Calculated properties

## tetragonal copper(II) aluminate (I41/amd, No. 141)
r2SCAN results
conduction-band density-of-states effective mass: 2.1 m₀
conduction band effective density of states N_c at 300 K: 7.4e+19 cm^-3
splitting between the lowest CB and the next like-spin CB: 0.08 eV
hole mass: 1.7 m₀
density-of-states mass m_d* for holes: 4.7 m₀
effective density of states at the valence band edge at 300 K: 2.6e+20 cm^-3

## orthorhombic Ca2BN2H (Pnma, No. 62), CB electrons
r2SCAN + spin-orbit coupling results
Seebeck coefficient (1e+18 cm⁻³ doping, 300 K): -597 μV K⁻¹
Seebeck coefficient (1e+19 cm⁻³ doping, 300 K): -399 μV K⁻¹
Seebeck coefficient (1e+20 cm⁻³ doping, 300 K): -208 μV K⁻¹
Seebeck coefficient (1e+21 cm⁻³ doping, 300 K): -63 μV K⁻¹

## rhombohedral MnBi2LiO6 (R3, No. 146)
r2SCAN+U results
electron effective mass in the ab plane: 5.1 m₀
conduction-band effective mass along c: 47 m₀

## rhombohedral Hf3CN (R3m, No. 160), (01-15) slab
r2SCAN results
surface energy σ: 1.82 J m⁻²

## monoclinic PtFe2 (C2/m, No. 12)
r2SCAN results
calculated bandgap energy: 0.00 eV

## monoclinic CoO2F2 (P2/c, No. 13)
r2SCAN+U+rVV10 shifted to the HSE06 gap results
absorption threshold for vertical transitions at α = 1 μm⁻¹: 4.47 eV
absorption threshold for vertical transitions at α = 10 μm⁻¹: 4.50 eV
direct optical absorption coefficient α at λ = 589 nm: 0.00 per μm
ideal solar cell efficiency for a 0.5 μm thick absorber with direct absorption only: 0.0 %

## triclinic C4H20Cl6Ir2O6 (P-1, No. 2), (001) biaxial strain, ε = -0.8%
rVV10 results
strain energy per atom: 0.156 meV/atom
mean biaxial stress (tension positive): -0.223 GPa

## tetragonal AlZnIr2 (P4/mmm, No. 123)
r2SCAN results
room-temperature resistivity: 2.9 micro-ohm cm

## orthorhombic GaMnNb (Imma, No. 74)
r2SCAN results
incompressibility: 142 GPa

## monoclinic Cr2Dy2C3 (C2/m, No. 12)
r2SCAN results
avg. Bader charge (Dy): 1.62 e
avg. Bader charge (Cr): 0.98 e
avg. Bader charge (C): -1.73 e

## hexagonal Co4GdB (P6/mmm, No. 191)
r2SCAN results
g(E_F): 0.57 per eV per atom

## amorphous Dy0.8Be0.2O1.4 on 4H-SiC
r2SCAN results
remark: a learned potential made the glass
insulator density: 7.826 g cm⁻³
relative permittivity of the insulating film at optical frequencies: 3.753